Simulation summary

Calculations on Fe4AlSi5 in Pmma with r2SCAN+rVV10 yield a unit cell volume (Z = 2) of 232.8 Å³.
Calculations on the bismuth ruthenium titanium oxide Bi₂RuTiO₆ in C2/m, No. 12 with MACE-MPA-0 (machine-learned potential) yield a cell volume V of 259.5 Å³ and a number of atoms in the cell of 20.
With r2SCAN, we obtain for AgH3N3C3O3Cl in R3m a unit-cell volume (hexagonal axes) of 561.5 Å³ and a number of atoms in the cell of 42.
With r2SCAN, we obtain for the rhodium gold boride Rh₈AuB₅ in C2/m, No. 12 a unit-cell volume (28 atoms) of 331.8 Å³.
With LDA, we obtain for PbMgSnSe3 in Imm2 a unit cell volume of 294.2 Å³ and a number of formula units Z of 2.
Calculations on the copper lithium iridium hydride CuLi₂IrH₆ in P-3m1, No. 164 with SevenNet-0 (machine-learned potential) yield a unit cell volume (Z = 1) of 98.94 Å³.
With r2SCAN-L, we obtain for intermetallic TiNb in Cmmm, No. 65 a conventional cell volume of 69.71 Å³ and a number of atoms in the cell of 4.
With PBEsol, we obtain for Cu2ZnVS4 in I-42m (remark: doubtful: it relaxed to a cell whose proportions differ from the given one's by over 8%) a unit cell volume (Z = 2) of 286.4 Å³.
With PET-MAD-S 1.6 (machine-learned potential), we obtain for α-AlLiO₂ in R-3m, No. 166 a unit cell volume (hexagonal axes) of 95.40 Å³ and a number of atoms in the cell of 12.
With AM05, we obtain for SrLi₂SiO₄ in I-42m, No. 121 a conventional cell volume of 179.2 Å³ and a number of formula units Z of 2.
With PBEsol, we obtain for Ni2AgCuAl6 in P3m1 a conventional cell volume of 146.6 Å³ and a number of atoms in the cell of 10.
Calculations on In₈N₇Sb in P-4m2, No. 115 with r2SCAN yield a cell volume (Z = 1) of 278.5 Å³.
Calculations on the copper cobalt oxide CuCoO₂ in Pca2₁, No. 29 with r2SCAN+U yield a unit cell volume of 221.0 Å³, a number of atoms in the cell of 16 and a volume per atom of 13.81 Å³.
With r2SCAN, we obtain for Ca₅AsN₅ in Pbcm, No. 57 a conventional cell volume of 671.9 Å³ and a number of atoms in the cell of 44.
Calculations on MoNbZrScC₄ in P3m1, No. 156 with r2SCAN yield a conventional cell volume of 92.80 Å³ and a number of formula units Z of 1.
With rVV10, we obtain for Ge₂Sc₂Te₅ in P-3m1, No. 164 a cell volume V of 267.8 Å³ and a number of atoms in the cell of 9.